Calculated properties

crystal; symmetry; theory; Ga-site Vzz [×10²¹ V/m²]; EFG asymmetry parameter η at the Ga site; Ga quadrupolar coupling magnitude [MHz]; highest pure quadrupole resonance frequency of gallium [MHz]
orthorhombic GaAg4Mg3; Immm, no. 71; r²SCAN; -0.53; 0.23; 2.20; 1.11